DFT results

r²SCAN gives perovskite LiNiH₃ (remark: metallic, and in good metals electrons carry most of the heat) an electronic contribution to the thermal conductivity at 300 K (Wiedemann–Franz law) of 210 W m-1 K-1, a ratio of bulk modulus to shear modulus of 1.51, a longitudinal sound velocity of 7.33 km s⁻¹, a transverse elastic wave velocity v_t of 4.35 km s⁻¹, a Debye-averaged speed of sound of 4.81 km s⁻¹, a θ_Debye of 762 K and an amorphous limit of the lattice thermal conductivity of 2.5 W m-1 K-1.
r²SCAN gives BaCa2Au4 in Immm a Ca quadrupolar coupling constant C_Q (absolute value) of 0.608 MHz and a highest nuclear quadrupole resonance frequency of calcium of 0.124 MHz.
r²SCAN gives gadolinium gallium oxide (Gd₃GaO₆) in Cmc2₁ an rms displacement of O along the a axis at 298 K of 0.082 Å, an RMS atomic displacement (O, b axis, 298 K) of 0.079 Å and an rms vibrational amplitude of oxygen in the c direction at 298 K of 0.076 Å.
r2SCAN with HSE06 band edges gives a-Al₂O₃ with an Al₃Mg metal gate (remark: a learned potential made the glass; doubtful) a p-type Schottky barrier height of 4.84 eV.